Calculated properties

Q: What does r2SCAN with HSE06 band edges give for a N substitutional on O in NaVO₂F₂ (No. 4) (Wyckoff 2a (0.41, 0.51, 0.86), at the chemical potential limit that most favors the defect) (remark: further charges may be stable)?
A: The formation energy with the Fermi level at midgap is 3.04 eV.

Task: estimate the r2SCAN+rVV10 with HSE06 band edges result for a vacant Te site in Cd₄TeSe₃ (No. 160) (at the chemical potential limit most favorable to the defect) (remark: further charges may be stable).
Answer: formation energy with the Fermi level at midgap 0.74 eV

Task: estimate the r2SCAN with HSE06 band edges result for a Pm substitutional on Cd in Cu₂CdGeTeS₃ (No. 8) (at the chemical potential limit most favorable to the defect).
Answer: formation energy with the Fermi level at midgap 1.32 eV

Q: What does r2SCAN with HSE06 band edges give for the Cu interstitial in baddeleyite (ZrO₂) (at the chemical potential limit most favorable to the defect) (remark: further charges may be stable)?
A: The formation energy with the Fermi level at midgap is 2.13 eV.